According to PBEsol, Ga4Co8NbTa3 (space group Pm-3m, no. 221) (remark: another spin order may be lower) has a M_tot per f.u. of 7.77 μ_B.
According to r2SCAN, MgLaSrSbO6 (space group Pc, no. 7) has a total spin moment of 0.00 μB/formula unit.
According to PBE, MnAu4 (space group Pnma) has a total magnetic moment per formula unit of 4.20 μB.
According to PBE, Mn2ZnTe3 (space group P-3m1, no. 164) has a magnetic moment of 0.02 μB/formula unit.